Calculated properties

r²SCAN+U run on Rb₂CuCoF₆ in Cmmm finished: theoretical electronic band gap = 1.22 eV
HSE06 run on scheelite-type europium(II) molybdate finished: theoretical electronic band gap = 0.89 eV
HSE06 run on CdSbSe₂Cl in C2/m finished: theoretical electronic band gap = 1.85 eV
HSE06 run on K2CeYO4 in P2/m finished: theoretical electronic band gap = 2.73 eV
HSE06 run on KBiZr₂O₆ in R3 finished: theoretical electronic band gap = 4.92 eV
HSE06 run on Cu₂MgS₂ in P3̄m1 finished: theoretical electronic band gap = 2.14 eV
r2SCAN run on spinel ZnCr2S4 in Fd-3m finished: theoretical electronic band gap = 0.93 eV
r²SCAN+SOC run on ZrPt2In in Fm-3m finished: theoretical electronic band gap = 0.00 eV